Calculated properties

r²SCAN run on Ag2Zn9Al (P4/mmm) finished: main component Vzz of the EFG tensor at Ag = -0.68 ×10²¹ V/m², asymmetry parameter of the electric field gradient at Ag = 0.00, main component Vzz of the EFG tensor at Al = 0.13 ×10²¹ V/m², asymmetry parameter of the electric field gradient at Al = 0.00, magnitude of the Al quadrupole coupling constant = 0.466 MHz, highest NQR transition frequency for Al = 0.140 MHz
r²SCAN run on TaNb12Pd3 (Pmmm) finished: reflectance at 450 nm = 64 %, reflectance at 550 nm = 66 %, reflectance at 633 nm = 67 %, reflectance at 650 nm = 67 %
HSE run on NaScW₂O₈ (P3̄m1) (remark: doubtful: two programs disagree under PBEsol) finished: Im(ñ) at 193 nm = 0.431
r²SCAN run on CaMg₂P₂ (P3̄m1) finished: density ρ = 2.33 g/cc, energy relative to the most stable decomposition products = -110 meV/atom, atomization energy per atom = 3.61 eV atom⁻¹
HSE run on Pb₄CdSnS₆ (P3̄m1) finished: ΔHf = -0.54 eV atom⁻¹
HSE run on alpha-Sr2CrO4 (I4/mmm) finished: clamped-ion dielectric permittivity ε(∞) = 4.73, RI = 2.17, birefringence = 0.032, R (below Eg) = 0.137, electronic polarizability αe = 12.1 Å³ per formula unit
r2SCAN+rVV10 run on KIn₂PuI₆ (R3) finished: valence-band effective DOS at 300 K = 1.3e+19 cm^-3, ΔE to next VB (same spin) = 0.15 eV, energy offset to the valence-band maximum of the other spin channel = 0.15 eV
r²SCAN run on Ti₄Ta₂Al₃C₃ (C2/c) finished: G = 130 GPa, modulus of elasticity = 308 GPa, Poisson's ratio = 0.18, density ρ = 6.65 g/cc, bulk modulus under hydrostatic loading = 163 GPa, universal anisotropy index (5G_V/GR + KV/KR − 6) = 0.05